Calculated properties

With r²SCAN+U, we obtain for Na₄FeI₆F in F-43m, #216 a total spin moment per formula unit of 0.00 μB.
Calculations on Fe₅CoPt₄ in Pmmm, #47 with OFR2 yield a total magnetic moment per formula unit of 17.27 μB.
With r²SCAN, we obtain for CoZr4N4 in P4/nmm (remark: the magnetic order is undecided) a magnetic moment of 1.67 μB/formula unit.
With DD-RSH-CAM, we obtain for K₂MnGeF₆ in R-3, #148 (remark: other calculations of this phase find no net moment) a net magnetic moment of 5.0 μB per formula unit.
Calculations on Co3Mn4S6Br2 in P-4m2 with r²SCAN+rVV10 yield a magnetic moment of 0.00 μB/formula unit.
With HSE, we obtain for Ca₄ZnO₅ in C2/m, #12 a net moment of 0.00 μB/formula unit.
With r²SCAN+rVV10, we obtain for Na4MoO4Te in P-42m a magnetic moment of 0.00 μB/formula unit.
With mBEEF, we obtain for Sc₂CrCu₉ in P4/mmm, #123 (remark: another spin order may be lower) a total magnetic moment of 4.62 μB/formula unit.
Calculations on Ni2MnGa in I4/mmm with r²SCAN yield a magnetic moment of 4.73 μB/formula unit.
With PBE+U, we obtain for Mg₆MnNiO₈ in P4/mmm, #123 (remark: other calculations of this phase find no net moment) a total magnetic moment of 3.01 μB/formula unit.
Calculations on SrTa₂O₆ in P4/m, #83 with HSE yield a net magnetic moment of 0.00 μB/formula unit.
With r²SCAN, we obtain for SrSb(HTeO₆)(OH)F in P2₁/c, #14 a total magnetic moment per formula unit of 0.00 μB.
With vdW-DF-cx, we obtain for Pt2CoNi2Al3 in R3m (remark: another spin order may be lower) a net magnetic moment of 1.28 μB/formula unit.
With r²SCAN, we obtain for Sc₂SeS₂ in Immm, #71 a magnetic moment per formula unit of 0.00 μB.
With WC, we obtain for NdScGe in I4/mmm, #139 a net moment of 4.01 μB/formula unit.
With r²SCAN+rVV10, we obtain for Mg₄MnO₅ in I4/m, #87 a net magnetic moment of 0.00 μB per formula unit.